Task: estimate the PBEsol+SOC result for LaPt [Cmcm].
Answer: Drude plasma frequency in the a direction 5.0 eV, plasma frequency along the b axis 4.0 eV and plasma energy along the c axis 5.8 eV